Simulation summary

r²SCAN+rVV10 predicts that a hexagonal InCu2Sb(11-20) slab (P-6m2) (10.5 Å thin film) has a D(E) averaged from about 0.2 eV below to about 0.2 eV above EF of 0.403 states/eV per atom.
PBE gives rhombohedral Ag2In (R3m) a D(E) averaged from about 0.2 eV below to about 0.2 eV above EF of 0.298 states/eV per atom and a mean magnitude of the group velocity on the Fermi surface of 10.65 10⁵ m/s.